Calculated properties

(0001)-oriented SrGa₂Sb₂O₇ surface [R32, No. 155] by r2SCAN+rVV10 (remark: about 1.9 eV more on a face of like energy) → surface semilocal EA 1.21 eV, surface ionisation energy I at the semilocal level 4.74 eV